Computed values

Ru1 S1 Te1 [P-3m1, trigonal] | r2SCAN+rVV10 | cell volume V 128.4 Å³ | number of atoms in the cell 6 | volume per atom 21.40 Å³
PtCu2Ag3 intermetallic [Cm, monoclinic] | EAM (force field) (remark: doubtful: it relaxed to a cell whose proportions differ from the given one's by over 8%) | unit-cell volume (12 atoms) 178.6 Å³ | volume per atom 14.88 Å³
Nb2Rh2BiSb [P-4m2] | AM05 (remark: doubtful) | cell volume V (6 atoms) 119.2 Å³
Be1 Lu12 O42 S1 Zr10 [Cm, monoclinic] | r2SCAN meta-GGA | volume of the conventional unit cell 2017 Å³ | number of atoms in the cell 132
Na4Li2CdCl8 [I4/mmm] | DFT (PBE) | volume of the unit cell (30 atoms) 685.5 Å³
UV2 intermetallic [P6/mmm, hexagonal] | MS-PBEl | cell volume 48.31 Å³ | number of atoms in the cell 3
Bi1 Ga2 Nb4 Rh4 Sb1 [I-4, tetragonal] | HSE06 hybrid DFT | volume of the unit cell (Z = 2) 446.2 Å³
PtGaAl2 intermetallic [Cmcm, orthorhombic] | r2SCAN meta-GGA | volume of the unit cell 263.8 Å³ | number of atoms in the cell 16
Ba2 S1 Se1 [R3m, rhombohedral] | DFT (PBEsol) | cell volume V (hexagonal axes) 401.2 Å³ | number of formula units Z 3
zirconium titanium lead oxide (Zr3TiPb2O4) [Amm2, orthorhombic] | r2SCAN+rVV10 | unit-cell volume 319.7 Å³ | number of formula units Z 2 | volume per atom 15.99 Å³
AgAlSe2 (silver aluminum diselenide) [R-3m, rhombohedral] | r2SCAN meta-GGA | unit cell volume (hexagonal axes, 12 atoms) 278.1 Å³ | volume per atom 23.17 Å³
Cd4 Mg1 Se1 Te4 [Imm2, orthorhombic] | r2SCAN meta-GGA | unit cell volume 668.7 Å³ | number of atoms in the cell 20
CoSBr [F-43m] | r2SCAN+rVV10 | unit cell volume 929.8 Å³ | number of formula units Z 16
NaCa6Mn7Te14 [P-3] | r2SCAN meta-GGA | conventional cell volume (28 atoms) 794.6 Å³
Al6 Ca4 O12 S1 [I-43m, cubic] | r2SCAN meta-GGA | volume of the conventional unit cell (46 atoms) 734.6 Å³
As1 Ga2 Sb1 [P3m1, trigonal] | PET-MAD-S 1.6 (machine-learned potential) | unit cell volume 103.4 Å³ | number of formula units Z 1